First-principles data

DFT-r2SCAN gives Rb3ClBr2 in P-3m1 (at 0.5 gigapascals) a lowest q = 0 optical phonon frequency ν_opt (minus sign if imaginary) of 52.01 cm⁻¹, an average electronic part of the relative permittivity of 2.394, an orientationally averaged refractive index in the long-wavelength limit of 1.547 and a birefringence n_∥ − n_⊥ relative to the optic axis of -0.001.
HSEsol gives ScRhNiCd in F-43m a lowest q = 0 optical phonon frequency ν_opt (minus sign if imaginary) of 153.6 cm⁻¹.
HSE12s gives L12 TiAl3 in Pm-3m a lowest q = 0 optical phonon frequency ν_opt (minus sign if imaginary) of 272.1 cm⁻¹.
BEEF-vdW predicts that FeTaCSe2 in P3m1 has a lowest q = 0 optical phonon frequency ν_opt (minus sign if imaginary) of 99.73 cm⁻¹.
r²SCAN+rVV10 predicts that germanium selenide in R-3m has a lowest q = 0 optical phonon frequency ν_opt (minus sign if imaginary) of 69.22 cm⁻¹.
DFT-r2SCAN gives LiRuF6 in P312 (+3% biaxial strain in the (11-20) plane) a lowest q = 0 optical phonon frequency ν_opt (minus sign if imaginary) of 114.8 cm⁻¹.
DFT-PBEsol gives PbGe2Si5 in Pmm2 a lowest q = 0 optical phonon frequency ν_opt (minus sign if imaginary) of 47.50 cm⁻¹.
DFT-PBEsol predicts that Au3Cu2In in P-6m2 has a lowest q = 0 optical phonon frequency ν_opt (minus sign if imaginary) of 35.77 cm⁻¹.